Task: estimate the r2SCAN result for Ba2PtAu (space group Amm2).
Answer: L* value 70, a* 2, CIE 1976 b* coordinate -3 and CIE 1976 a,b chroma 4